Simulation summary

With r2SCAN+U, we obtain for NaBeMnF5 (C2/c, #15) a magnetic moment of 0.00 μB per formula unit.
With r2SCAN+rVV10, we obtain for ZrS3 (P21/m, #11) a magnetic moment of 0.00 μB per formula unit.
Calculations on hexagonal InGaO3 with B3LYP yield a net magnetic moment of 0.00 μB per formula unit.
With DFT (r2SCAN), we obtain for MnCoGe2 (P21/m, #11) a total magnetic moment of 4.05 μB per formula unit.
Calculations on Fe3Ni (Pm-3n, #223) with DFT (r2SCAN) yield a net moment per formula unit of 9.15 μB.
Calculations on Cs3Ga13As10 (R-3) with DFT (r2SCAN) yield a magnetic moment of 0.00 μB per formula unit.
Calculations on Cs2TlCrF6 (Fm-3m, #225) with DFT (PBE) yield a magnetic moment of 0.00 μB per formula unit.
With optB88-vdW, we obtain for filled skutterudite CeFe4P12 (Im-3) a total spin moment of 0.00 μB/formula unit.
Calculations on Hf3GaC2 (P63/mmc, #194) with DFT (r2SCAN) yield a total magnetic moment per formula unit of 0.00 μB.
With DFT (r2SCAN), we obtain for EuGa3 (Pm-3m, #221) a net magnetic moment of 0.00 μB/formula unit.
Calculations on Cd2Os2O7 (Fd-3m, #227) with DFT (r2SCAN) yield a magnetic moment of 0.00 μB/formula unit.
With r2SCAN+rVV10, we obtain for TlCuPuSe3 (Cmcm, #63) a magnetic moment of 4.00 μB/formula unit.
Calculations on GaO (Imm2, #44) with r2SCANh yield a magnetic moment of 0.00 μB per formula unit.
With DFT (PBEsol), we obtain for Mn2IrIn (F-43m, #216) (remark: another spin order may be lower) a net moment per formula unit of 0.90 μB.
With PBE+U, we obtain for GdCoGa4 (Cmcm, #63) a magnetic moment per formula unit of 0.00 μB.
With DFT (r2SCAN), we obtain for RbMgNbO4 (Pna21, #33) a total magnetic moment of 0.00 μB/formula unit.